Simulation summary

Task: estimate the r2SCAN+rVV10 result for molybdenum sulfide selenide in P$\bar{3}$m1 (temperature: 300 K).
Answer: frequency below which heat is carried (50%) 85 cm-1 and frequency below which heat is carried (90%) 143 cm-1

Q: What does a learned potential give for Si$_{0.57}$Ta$_{0.43}$O$_{1.869}$N$_{0.231}$ glass?
A: The density is 4.410 g/cm³, the number density is 64.826 atoms/nm³ and the mean coordination of the cations is 4.481.

Task: estimate the r2SCAN+U result for Li$_4$V$_7$O$_{12}$ in P$\bar{1}$.
Answer: largest atomic moment 2.12 μB, magnetisation 0.05 T and lead of parallel spins over the best other order -79 meV per magnetic atom

Q: What does HISS give for the (110) surface of TiTaNiAu in P4mm (6.7 Å film) (remark: doubtful: it includes the strain energy of another functional's geometry)?
A: The surface energy is 2.29 J/m².

Task: estimate the r2SCAN with HSE06 band edges result for interstitial Li in BeS in R3m.
Answer: transition level above valence band (+1/0) 3.95 eV and transition level below conduction band (+1/0) 0.15 eV

Q: What does r2SCAN with HSE06 band edges give for O vacancy in AuOF in R-3 (remark: further charges may be stable)?
A: The transition level above valence band (0/-1) is 2.68 eV and the transition level below conduction band (0/-1) is 0.55 eV.

Task: estimate the HSE06 result for RaAuSeF in P4/nmm (biaxial ε$_∥$ = -1%, (110) plane).
Answer: lowest optical phonon at the zone centre (negative if imaginary) -57.09 cm⁻¹

Q: What does GFN1-xTB (tight binding) give for In$_3$PAs$_2$ in Imm2?
A: The lowest optical phonon at the zone centre (negative if imaginary) is 26.35 cm⁻¹.

Q: What does r²SCAN give for Nb12Ga3Ge in Pmmm?
A: The wavelength (dip in reflectance) is 470 nm and the reflectance (dip in reflectance) is 52 %.

Task: estimate the optB88-vdW result for HfO$_3$ in Cmcm (biaxial ε$_∥$ = -0.5%, (010) plane) (remark: doubtful).
Answer: hole mass (harmonic mean over directions) 3.211 m_e

Task: estimate the r²SCAN result for MgHf$_2$Zn$_3$ in P4/mmm.
Answer: unscreened plasma energy of free electrons 4.62 eV, least unscreened plasma energy over polarisations 3.85 eV, lowest plasmon 14.46 eV, plasmonic quality −ε1/ε2 at 633 nm 0.05, sunlight absorbed by an opaque piece 40 % and daylight through a 10 nm film 26 %

Task: estimate the PBEsol result for W$_3$NbC$_4$ in Amm2.
Answer: lowest optical phonon at the zone centre (negative if imaginary) 167.4 cm⁻¹, electron-phonon coupling constant λ 0.325 and electrons' mean free path at 300 K 9.242 nm

Q: What does r²SCAN give for Pd$_2$Ag$_7$(10$\bar{1}$0) surface in P$\bar{3}$1m (12.8 Å slab) (remark: doubtful)?
A: The density of states within about 0.2 eV of the Fermi level is 0.368 states/eV per atom.

Task: estimate the r2SCAN+rVV10 result for Cs$_2$AmBr$_6$ in P$\bar{3}$m1.
Answer: energy above hull 11 meV/atom, cohesive energy 3.23 eV/atom, density 5.05 g/cm³ and formation energy with spin-orbit coupling -1.812 eV/atom

Task: estimate the r2SCAN + spin-orbit coupling result for holes in ScCuSi in Pnma (remark: The undoped crystal's own electrons and holes change the coefficient by 10 μV/K or more up to 10²¹ per cm³ at 300 K, up to 10²¹ at 600 K and up to 10²¹ at 900 K, and the second set's often at heavier doping and lower temperature too. Those values hang on the overlap, and on giving electrons and holes the same relaxation time. r2SCAN can close a real gap. HSE06 gives these bands no gap).
Answer: Seebeck coefficient at 600 K (doping 1e+18 per cm³) 7 μV/K, Seebeck coefficient at 600 K (doping 1e+19 per cm³) 7 μV/K, Seebeck coefficient at 600 K (doping 1e+20 per cm³) 9 μV/K and Seebeck coefficient at 600 K (doping 1e+21 per cm³) 17 μV/K

Task: estimate the r2SCAN+rVV10 result for Pt$_2$IrSe$_6$ in C2/m.
Answer: absorption of a small sphere in water (400 to 700 nm) 12 μm²/μm³ and absorption of a small sphere in water (700 to 1350 nm) 5.3 μm²/μm³